First-principles data

Compound & Symmetry & Case & Method & Result & lab value \\
\hline
BiSn$_5$Te$_4$ & I4/mmm & - & r2SCAN+rVV10 & shear modulus 26.9 GPa; Young's modulus 67.9 GPa; Poisson ratio 0.26; density 6.94 g/cm³; hydrostatic bulk modulus 47.8 GPa; universal anisotropy index 2.9 & - \\
Y$_2$O$_2$(O$_2$) & C2/m & - & HSE06 hybrid DFT & lattice thermal conductivity along a at 300 K by the Boltzmann equation in HSE06 17.56 W/(m K); lattice thermal conductivity along b at 300 K by the Boltzmann equation in HSE06 17.84 W/(m K); lattice thermal conductivity along c at 300 K by the Boltzmann equation in HSE06 15.27 W/(m K); free path beyond which half of the heat is carried at 300 K by the Boltzmann equation in HSE06 43.4 nm; mean lattice thermal conductivity with one isotope of each element at 300 K by the Boltzmann equation in HSE06 16.95 W/(m K); share of the heat-carrying phonons' scattering that is by four-phonon collisions at 300 K by the Boltzmann equation in HSE06 3.3 % & - \\
β-CoSn$_3$ & - & - & r2SCAN+DMFT at 600 K with a fixed double counting, paramagnetic & paramagnet's gap by DMFT 0.0 eV; mass enhancement by DMFT 1.30; electronic heat capacity coefficient γ by DMFT, per formula unit 5.4 mJ/(mol K²); largest instantaneous local moment along one axis by DMFT 1.38 μB; paramagnet's largest lasting local moment along one axis by DMFT 0.20 μB & CoSn3 (phase not stated): band gap = 0 eV (metallic, no gap) \\
CoCuIn$_3$ & P3m1 & +2% biaxial strain in the (11-20) plane & DFT (PBEsol) & volume 18.2 Å³/atom & - \\
strontium indium sulfide (SrIn$_2$S$_4$) & Cmcm & - & r2SCAN meta-GGA & hole mass (along a) 1.1 m_e; hole mass (along c) 2.0 m_e; hole mass (along b) 2.5 m_e & - \\
Zn$_{0.75}$Mn$_{0.25}$Se & F$\bar{4}$3m & statistically disordered mixed crystal & r2SCAN meta-GGA & mixing energy 9.6 meV/atom; interaction parameter 0.103 eV per shared site; density 5.04 g/cm³ & - \\
Sr$_3$GdSb$_3$ & Cc & - & r2SCAN+rVV10 shifted to the HSE06 gap & refractive index at long wavelengths 3.31; electronic permittivity 11.0; refractive index at 589 nm 4.00; birefringence at long wavelengths 0.055; birefringence at 589 nm 0.209; onset of direct absorption at 1 per μm 1.30 eV & - \\
Cs$_2$AgNbTe$_4$ & Fddd & u: 4.2, double counting: fixed, bands: pbesol, kelvin: 600 & PBEsol+DMFT at 600 K with U = 4.2 eV and a fixed double counting, paramagnetic & paramagnet's gap by DMFT 1.3 eV; paramagnet's largest lasting local moment along one axis by DMFT 0.02 μB; largest instantaneous local moment along one axis by DMFT 1.728 μB & - \\
BiSb3O9 & P21/m & Si on Sb's site, site 4f at 0.47 0.01 0.7 & r2SCAN with HSE06 band edges & zero phonon line (electron capture at charge 0) 2.52 eV; relaxation energy (electron capture at charge 0) 1.11 eV; mean phonon energy (electron capture at charge 0) 59 meV; lower bound on the Huang Rhys factor (electron capture at charge 0) 18.8; classical barrier to nonradiative capture (electron capture at charge 0) 0.45 eV; emission peak if radiative (electron capture at charge 0) 1.41 eV & - \\
Zr$_2$Ni$_2$GaBi & I$\bar{4}$2d & - & r2SCAN meta-GGA & largest shear thickness coupling k2 0.1 %; largest clamped film e31f 0.10 C/m²; largest harvesting figure 0.04 GPa & - \\
CdZn$_4$O$_5$ & I4/mmm & - & DFT (PBEsol) & density of states within about 0.2 eV of the Fermi level 0.018 states/eV per atom; shear modulus (Hill average) 59.70 GPa; Young's modulus (Hill average) 160.3 GPa; elastic constant C11 252.5 GPa; elastic constant C12 114.5 GPa; elastic constant C13 137.6 GPa & - \\
ScAl$_2$B$_{28}$ & P1 & - & r2SCAN shifted to the HSE06 gap & computed onset above band gap 0.12 eV; onset of direct absorption at 10 per μm 0.87 eV; direct absorption at 589 nm 11 per μm; efficiency of an ideal solar cell 0.5 μm thick by direct absorption 19.4 % & - \\
Pt$_4$Pd$_6$LiAu & I4/mmm & - & r2SCAN+rVV10 & formation energy -0.13 eV/atom & - \\
aluminum niobate (AlNbO$_4$) & Pbcn & at 600 K & r2SCAN meta-GGA & frequency below which heat is carried in 100 nm grains (50%) 140 cm-1; frequency below which heat is carried in 100 nm grains (90%) 417 cm-1 & - \\
InAlN$_2$ & P$\bar{3}$m1 & - & AFQMC & cohesive energy 4.471 eV/atom & - \\
CaCu$_{10}$In & Pmmm & - & r2SCAN meta-GGA & plasma frequency 5.78 eV; rms Fermi velocity 7.39 ×10⁵ m/s; resistivity times mean free path 11.5 ×10⁻¹⁶ Ω m²; lowest plasma frequency 5.39 eV; highest plasma frequency 6.34 eV; resistivity times mean free path along best axis 9.90 ×10⁻¹⁶ Ω m² & - \\
Ca4InAl & C2/c & - & r2SCAN meta-GGA & shear modulus 14.2 GPa; Young's modulus 36.3 GPa; Poisson ratio 0.28; density 2.59 g/cm³; hydrostatic bulk modulus 26.4 GPa; universal anisotropy index 2.9 & - \\
Ti$_4$C$_3$ & R$\bar{3}$m & - & r2SCAN meta-GGA & formation energy -0.89 eV/atom & - \\
Pb$_2$MnUO$_6$ & C2/m & - & r2SCAN+U & energy above hull 49 meV/atom; density 9.09 g/cm³ & - \\
Li$_4$PtRhO$_6$ & C2 & - & HSE06 hybrid DFT & sizes of the largest moments within atomic spheres (Rh) 0.58 μB; sizes of the largest moments within atomic spheres (O) 0.10 μB & - \\
Zr$_2$TiN$_3$ & Immm & - & MACE-MPA-0 (machine-learned potential) & bulk modulus 246 GPa & - \\
Sc$_4$RhCu$_2$Ag & R$\bar{3}$m & - & r2SCAN meta-GGA & interband ε2 (0.5 eV) 65; interband ε2 (0.75 eV) 26; interband ε2 (1 eV) 14; interband ε2 (1.25 eV) 12; interband ε2 (1.5 eV) 9.5; interband ε2 (2 eV) 6.9 & - \\
Pb$_2$(HF$_2$)(PF$_6$)F$_2$ & P$\bar{1}$ & (111) face, top layer 3 F, then PbF, from the bulk band edges & r2SCAN+rVV10 & surface ionization energy 8.48 eV & - \\
Ag$_2$BeSiS$_4$ & I$\bar{4}$ & Si-on-S antisite defect (Si$_\text{S}$) & HSE06 hybrid DFT & transition level above valence band (+4/+3) 0.08 eV; transition level below conduction band (+4/+3) 3.31 eV; transition level above valence band (+1/0) 0.78 eV; transition level below conduction band (+1/0) 2.60 eV; transition level above valence band (0/-1) 1.75 eV; transition level below conduction band (0/-1) 1.63 eV & - \\